Calculations on Sc3CdN [Pm-3m] with r²SCAN yield a volume of the conventional unit cell (Z = 1) of 88.39 Å³.
Calculations on Ag5Si3 [C2/m] with PBEsol yield a unit cell volume of 267.4 Å³, a number of formula units Z of 2 and a volume per atom of 16.71 Å³.
Calculations on ZnNdRbSe3 [Cmcm] with r²SCAN yield a cell volume V of 730.6 Å³, a number of formula units Z of 4 and a volume per atom of 30.44 Å³.
With LDA, we obtain for Ba2Si [Pnma] a volume of the conventional unit cell (Z = 4) of 417.9 Å³.
Calculations on Cd5HgS4Se2 [C2] with HSE06+D3(BJ) yield a volume of the unit cell of 522.9 Å³ and a number of atoms in the cell of 24.
Calculations on Fe2LaC2 [I4/mmm] with LDA yield a volume of the conventional unit cell (10 atoms) of 119.1 Å³ and a volume per atom of 11.91 Å³.
Calculations on HfLa3Sb5 [P63/mcm] with r2SCAN+rVV10 yield a volume of the unit cell of 509.4 Å³, a number of atoms in the cell of 18 and a volume per atom of 28.30 Å³.
Calculations on WTa2Si6 [C222] with PBEsol yield a volume of the unit cell (18 atoms) of 251.7 Å³.
Calculations on Sr2LaSbO6 [C2/m] with MACE-MPA-0 (machine-learned potential) yield a cell volume of 312.2 Å³ and a number of atoms in the cell of 20.
Calculations on Nb2SrBaO6 [Fm-3m] with r²SCAN yield a cell volume (40 atoms) of 539.1 Å³.
Calculations on SnTe2 [P-3m1] with optB86b-vdW yield a conventional cell volume of 93.42 Å³ and a number of formula units Z of 1.
Calculations on AsI2 [P-1] with PBEsol+D3 yield a unit cell volume (Z = 2) of 194.9 Å³.